DFT results

At the AFQMC on the volume (with the RPA's size correction) level, β-SnB4O7 shows a bulk modulus by AFQMC of 147.5 GPa, a volume by AFQMC of 8.46 Å³ per atom and a correction by AFQMC to the volume of -0.9 %.